Computed values

Crystal  Space group  Method  Remark  Result  measured
AgPt2Pd4  R-3m, #166  r²SCAN  -  Fermi-level DOS including spin-orbit effects 1.51 per eV per atom  -
Au2NiLa8  C2/m, #12  r²SCAN  -  Fermi-level DOS including spin-orbit effects 0.88 per eV per atom  -
krausite (KFe(SO4)2·H2O)  -  r2SCAN+U  -  shear modulus G 19.8 GPa; Young modulus 49.6 GPa; lateral contraction ratio ν 0.25; volumetric mass density 2.80 g/cm^3; bulk modulus −V(∂P/∂V) 26.5 GPa; AU 2.8  density = 2.84 g/cm³ (krausite, measured specific gravity)
amorphous Hf–Nb–La–O (24.1 at.% Hf, 5.6 at.% Nb, 3.3 at.% La and 67.1 at.% O)  -  r2SCAN+rVV10  a learned potential made the glass  site-averaged Hf Born charge 5.05 e; site-averaged La Born charge 4.42 e; site-averaged Nb Born charge 5.77 e; site-averaged O Born charge -2.51 e  -